DFT results

1. Ba2Ag5Zn5 (Amm2): DFT (r2SCAN) cell volume per atom 21.5 Å3/atom
2. BaAuO2 (P6_3/mmc, #194), +1.12% shear strain between [0001] and [11-20]: hybrid DFT (HSE06) DOS near E_F (about ±0.2 eV) 1.413 states/eV per atom, elastic strain energy 0.074 meV/atom, shear stress 0.089 GPa
3. Co5B16(001) slab (Pmma, #51), top layer B (out of 3 B), then B, 2 Co, half a plane of B, 2 B, 4 B, 2 B (out of 3 B) and 2 B: DFT (r2SCAN) electron work function 5.22 eV
4. TaRhS4 (Pmn21): r2SCAN+rVV10 in-plane electron effective mass 0.86 m_0, density-of-states mass of conduction electrons 2.6 m_0, conduction band effective density of states N_c at 300 K 1e+20 cm⁻³, energy distance from the lowest conduction band to the next 0.00 eV, hole effective mass m_h* 2.2 m_0, in-plane m_h* 1.6 m_0